Calculated properties

Compound, Space group, Case, Functional, Linear specific heat coefficient γ [mJ/(mol K²)]
Zr2Ti2Fe2As3, "Imm2, no. 44", -, PBEsol+DMFT, 76.347
VTaGe, "P-62m, no. 189", -, PBEsol+DMFT, 17.616
Na2VS2F, "C2/m, no. 12", "[010], [100] shear strain component = +2.25%", PBEsol+DMFT, 11.892
C11b MoGe2, -, -, PBEsol+DMFT, 1.314